First-principles data

r²SCAN run on HfTaGa (Fmmm) finished: ρλ along the worst axis = 35.1 ×10⁻¹⁶ Ω m²